Calculated properties

[r2SCAN] NiPt6Ga2 (space group C2/m): energy above hull = 66 meV/atom, cohesive energy = 5.31 eV/atom, states at Fermi level = 0.59 per eV per atom, unenhanced Sommerfeld coefficient = 12.51 mJ/(mol K²), density = 17.24 g/cm³, formation energy with spin-orbit coupling = -0.346 eV/atom
[r2SCAN] SrTe2 (space group No. 140): lowest optical phonon at the zone centre (negative if imaginary) = 36.00 cm⁻¹, heat capacity at constant pressure at 300 K = 75.09 J/(mol K), entropy at 298.15 K = 142.59 J/(mol K)
[r2SCAN] La5Ir2AgIn2 (space group No. 127): energy above hull = 66 meV/atom, cohesive energy = 4.77 eV/atom, states at Fermi level = 0.57 per eV per atom, unenhanced Sommerfeld coefficient = 13.3 mJ/(mol K²), density = 8.17 g/cm³, formation energy with spin-orbit coupling = -0.602 eV/atom
[r2SCAN] RuPt3 (space group No. 221): mean linear thermal expansion coefficient at 300 K = 8.577 10⁻⁶/K, mean Grüneisen parameter at 300 K = 2.658, heat capacity at constant pressure at 300 K = 102.24 J/(mol K), entropy at 298.15 K = 153.76 J/(mol K)
[r2SCAN, harmonic] MnFe5 (space group P63mc): ratio of the lowest phonon gap's upper edge to its lower (1 if there is no gap) by r2SCAN = 1, zero-point energy by r2SCAN = 38.5 meV per atom, vibrational entropy at 298 K by r2SCAN = 167.4 J/(mol K)
[r2SCAN] Sr2Rh12Si7 (space group P-6): energy above hull = 0.0 meV/atom, cohesive energy = 5.71 eV/atom, states at Fermi level = 0.48 per eV per atom, unenhanced Sommerfeld coefficient = 23.5 mJ/(mol K²), density = 8.43 g/cm³
[r2SCAN] YVMnGe2 (space group No. 119): energy above hull = 0.0 meV/atom, cohesive energy = 4.57 eV/atom, states at Fermi level = 0.69 per eV per atom, unenhanced Sommerfeld coefficient = 8.05 mJ/(mol K²), density = 6.28 g/cm³
[PBEsol] Ru2GaAl (space group No. 225): lowest optical phonon at the zone centre (negative if imaginary) = 174.1 cm⁻¹, mean linear thermal expansion coefficient at 300 K = 8.769 10⁻⁶/K, mean Grüneisen parameter at 300 K = 2.035, heat capacity at constant pressure at 300 K = 94.92 J/(mol K), entropy at 298.15 K = 115.40 J/(mol K)
[r2SCAN] La2Pd4Sb3As (space group P-4m2): energy above hull = 15 meV/atom, cohesive energy = 4.44 eV/atom, states at Fermi level = 0.35 per eV per atom, unenhanced Sommerfeld coefficient = 8.2 mJ/(mol K²), density = 8.55 g/cm³, formation energy with spin-orbit coupling = -0.963 eV/atom
[r2SCAN] cesium hexafluorobromate (CsBrF6) (space group No. 148): isochoric heat capacity (50 K) = 69.6 J/(mol K), isochoric heat capacity (100 K) = 113.6 J/(mol K), isochoric heat capacity (200 K) = 156.8 J/(mol K), isochoric heat capacity (298 K) = 175.2 J/(mol K), isochoric heat capacity (600 K) = 192.8 J/(mol K), isochoric heat capacity (1000 K) = 196.8 J/(mol K)
[r2SCAN] Ca2YSbO6 (space group R-3): vibrational entropy (50 K) = 11 J/(mol K), vibrational entropy (100 K) = 49 J/(mol K), vibrational entropy (200 K) = 134 J/(mol K), vibrational entropy (298 K) = 206 J/(mol K), vibrational entropy (600 K) = 358 J/(mol K), vibrational entropy (1000 K) = 480 J/(mol K)
[r2SCAN] Ta2RhAl3 (space group P63/mmc): energy above hull = 0.0 meV/atom, cohesive energy = 5.98 eV/atom, states at Fermi level = 0.56 per eV per atom, unenhanced Sommerfeld coefficient = 7.98 mJ/(mol K²), density = 9.93 g/cm³, formation energy with spin-orbit coupling = -0.629 eV/atom